DFT results

crystal & method & remark & result \\
\hline
largely disordered HfPt on top of a-HfO$_{2}$, interfacial oxygen 2 nm⁻² & r2SCAN & a learned potential made the glass & workfunction of the detached gate metal 3.787 eV; unrelaxed work of adhesion 4.146 J/m² \\
largely disordered AgNi on top of a-HfO$_{2}$ & r2SCAN & a learned potential made the glass & workfunction of the detached gate metal 4.374 eV; unrelaxed work of adhesion 1.184 J/m² \\
Ba$_{3}$Ru on top of a-Al$_{2}$O$_{3}$ & r2SCAN & a learned potential made the glass & workfunction of the detached gate metal 2.286 eV \\
NbV on top of a-Al$_{2}$O$_{3}$ & r2SCAN & a learned potential made the glass & workfunction of the detached gate metal 3.84 eV; unrelaxed work of adhesion 2.64 J/m² \\
largely disordered TlZr on top of a-HfO$_{2}$, interfacial oxygen 7 nm⁻² & r2SCAN & a learned potential made the glass & workfunction of the detached gate metal 4.213 eV \\
Al$_{3}$Os on top of a-ZrO$_{2}$ & r2SCAN & a learned potential made the glass & workfunction of the detached gate metal 4.093 eV; unrelaxed work of adhesion 2.393 J/m² \\
Ni3W on amorphous ZrO2 & r2SCAN & a learned potential made the glass & workfunction of the detached gate metal 4.483 eV; unrelaxed work of adhesion 2.236 J/m² \\
largely disordered PtTi on top of a-HfO$_{2}$, interfacial oxygen 4.5 nm⁻² & r2SCAN & a learned potential made the glass & workfunction of the detached gate metal 4.927 eV \\
crystalline NbN on amorphous Al2O3 with 7 O/nm² between them & r2SCAN & a learned potential made the glass & workfunction of the detached gate metal 6.367 eV \\